Calculated properties

| Formula | Symmetry | Method | Remark | Result |
|---|---|---|---|---|
| HfLiGa | P-6m2 | PET-OMAD-S (machine-learned potential) | - | volume of the conventional unit cell 49.33 Å³; number of atoms in the cell 3; volume per atom 16.44 Å³ |
| Sc₄O₄I₃Br | No. 8 | HSE06+D3(BJ) | - | volume of the conventional unit cell 497.9 Å³; number of formula units Z 2; volume per atom 20.75 Å³ |
| LaRhGa₄SiGe | No. 99 | HISS | - | volume of the conventional unit cell 147.0 Å³; number of atoms in the cell 8 |
| half-Heusler TiIrAs | F-43m | SCAN | - | volume of the conventional unit cell 200.6 Å³; number of formula units Z 4; volume per atom 16.72 Å³ |
| Ta₂VMo₂ | No. 166 | HISS | - | volume of the conventional unit cell (hexagonal axes) 237.5 Å³; number of atoms in the cell 15 |
| Zr₂PbGeS₆Se₂ | No. 8 | r2SCAN+D3(BJ) | - | volume of the conventional unit cell (24 atoms) 567.8 Å³ |
| magnesium ditelluride (MgTe₂) | No. 58 | PET-OMAD-S (machine-learned potential) | - | volume of the conventional unit cell 177.1 Å³; number of atoms in the cell 6; volume per atom 29.52 Å³ |
| β-cobalt aluminide | - | PBE | - | volume of the conventional unit cell (Z = 1) 23.35 Å³ |
| La₄Se₃S | No. 221 | r2SCAN+D3(BJ)-ATM | - | volume of the conventional unit cell 219.4 Å³; number of formula units Z 1; volume per atom 27.42 Å³ |
| Tl₂PdF₃I | No. 38 | SevenNet-l3i5 (machine-learned potential) | - | volume of the conventional unit cell (14 atoms) 330.3 Å³; volume per atom 23.59 Å³ |
| RbKAuP | No. 11 | PBEsol | - | volume of the conventional unit cell (8 atoms) 230.6 Å³ |
| NiAl₂ | No. 12 | PBEsol | - | volume of the conventional unit cell (12 atoms) 159.9 Å³; volume per atom 13.32 Å³ |
| LiMn2N3 | P3112 | r2SCAN | - | volume of the conventional unit cell 149.4 Å³; number of formula units Z 3 |
| Heusler MnFe₂Al | No. 225 | PET-OMat-S (machine-learned potential) | not the ground state | volume of the conventional unit cell (Z = 4) 183.5 Å³; volume per atom 11.47 Å³ |
| TiWV₂Ge₈ | No. 21 | PBE | - | volume of the conventional unit cell 370.5 Å³; number of formula units Z 2 |
| ZrTi₂MoN₄ | No. 160 | PET-MAD-S 1.6 (machine-learned potential) | - | volume of the conventional unit cell (hexagonal axes, 24 atoms) 246.7 Å³; volume per atom 10.28 Å³ |
| carbon dioxide (CO₂) | No. 62 | HSE06+D3 | - | volume of the conventional unit cell 185.2 Å³; number of formula units Z 4 |
| BaIrGa2 | R-3m | PET-MAD-S 1.6 (machine-learned potential) | - | volume of the conventional unit cell (hexagonal axes, 12 atoms) 284.7 Å³ |
| RbAgSnCl₆ | No. 149 | PBEsol | - | volume of the conventional unit cell 281.7 Å³; number of atoms in the cell 9 |
| B3NAsSb | P3m1 | PBEsol | - | volume of the conventional unit cell (Z = 1) 75.64 Å³ |
| Nb₂CN | No. 129 | PBE | - | volume of the conventional unit cell (Z = 2) 88.31 Å³ |
| Pb₂MgSnSe₄ | No. 10 | HISS | - | volume of the conventional unit cell (Z = 1) 212.1 Å³ |
| NiCo₃Si₈ | No. 65 | PBE | - | volume of the conventional unit cell (Z = 2) 309.4 Å³; volume per atom 12.89 Å³ |
| Ba2MgSe3 | Immm | HSE06 | - | volume of the conventional unit cell 372.3 Å³; number of atoms in the cell 12 |